Computed values

SrIrP [P2_13] by DFT-r2SCAN → wavenumber shift per unit pressure of the highest-lying mode 6.0 cm-1/GPa, Grüneisen parameter γi of the highest-wavenumber mode 1.58, minimum mode Grüneisen parameter for frequencies at or above 50 cm-1 -0.1, volumetric elastic modulus 108 GPa